Computed values

GGA-PBEsol predicts that CdO4Sc2 (space group P-42m) (remark: doubtful: two programs disagree under PBEsol) has a refractive index difference n_e − n_o of -0.099.

HSE06 hybrid DFT gives TaAu4 (space group C2/m) (on the lattice of VAu4) a computed E_gap of 0.0 eV.

r²SCAN+SOC gives mobile holes (h⁺) in Ba2F18Zn7 (space group P-1) (remark: The holes are so heavy that they may hop rather than move in bands, which the calculation assumes) a peak τ-scaled power factor σS²/τ at 300 K of 7.8 ×10¹⁰ W/(m K² s), a peak τ-scaled power factor σS²/τ at 600 K of 9.0 ×10¹⁰ W/(m K² s) and a peak τ-scaled power factor σS²/τ at 900 K of 9.0 ×10¹⁰ W/(m K² s).

r2SCAN meta-GGA gives Ga2MnRh (space group P4/mmm) an EFG tensor eigenvalue V_zz for Ga of -2.36 ×10²¹ V/m², a Ga quadrupolar asymmetry parameter η_Q of 0.00, a magnitude of the Ga quadrupole coupling constant of 9.76 MHz and a highest ν_NQR(Ga) of 4.88 MHz.

r2SCAN meta-GGA gives Ge2Sc3Zn4 (space group P-62m) a shear modulus G of 69.8 GPa, a Young's modulus of 169 GPa, a Poisson coefficient of 0.21, a mass density of 5.93 g/cm3, a bulk modulus of 97.6 GPa and an A^U of 0.28.

r²SCAN with HSE06 band edges gives C on Bi's site in DyPdBi (space group F-43m) (in the growth that favours it most) a defect formation energy of the 0 charge state for E_F at the valence band edge of 4.43 eV and a defect formation energy of the -1 charge state for E_F at the valence band edge of 4.44 eV.

r2SCAN meta-GGA gives Pd9SbSi2 (space group P4/mmm) an average Bader volume per Pd atom of 15.2 Å^3, an average Bader volume per Si atom of 12.6 Å^3 and an average Bader volume per Sb atom of 16.8 Å^3.

GGA-PBEsol gives TaPtGa (space group F-43m) (-1% uniaxial strain along [110]) a computed minimum direct band gap of 0.884 eV.

r²SCAN+U+rVV10 predicts that Cs3LiV2Cl9 (space group C2/m) has a distance to the convex hull of 44 meV per atom and a mass density of 3.62 g/cm3.

r2SCAN meta-GGA predicts that AlCuRuZn (space group Pmmm) has a bulk modulus of 177 GPa.

r²SCAN with HSE06 band edges predicts that Cl on the S site (Cl_S) in Cu3PS2Se2 (space group Pmn21) (in the growth that favours it most) has a defect formation energy of the -1 charge state for E_F at the valence band edge of 1.66 eV.

Experiment gives HoN (Fm-3m) a formation enthalpy of -356 kJ/mol (rock salt). r²SCAN+D4 gives HoN (space group Fm-3m) a formation enthalpy of -2.1 eV per atom.

HSE06 hybrid DFT predicts that AgF12Rh2 (space group P-1) has a computed minimum direct energy gap of 1.71 eV.

r2SCAN meta-GGA predicts that hexagonal BMg3N3 (+1.5% biaxial strain in the (0001) plane) has a lowest zone-center optical phonon frequency (negative if imaginary) of 52.75 cm^-1.

r²SCAN+rVV10 predicts that Sm(IO3)3·2H2O (space group P-1) has a bulk/shear modulus ratio of 1.64, a longitudinal sound velocity v_L of 3.41 km/s, a transverse wave speed c_T of 1.97 km/s, a Debye sound velocity v_D of 2.19 km/s, a Debye temperature T_D of 281 K and a κ_L,min of 0.76 W m-1 K-1.

r²SCAN shifted to the HSE06 gap predicts that alpha-Zn2V2O7 (space group C2/c) has a direct absorption onset at α = 1 μm⁻¹ of 4.16 eV, a computed energy difference ΔE (absorption onset minus band gap) of 0.12 eV, a direct absorption onset at α = 10 μm⁻¹ of 4.32 eV, a linear absorption coefficient (direct transitions, 589 nm) of 0.00 per μm and an ideal PCE at 0.5 μm absorber thickness (direct transitions only) of 0.0 %.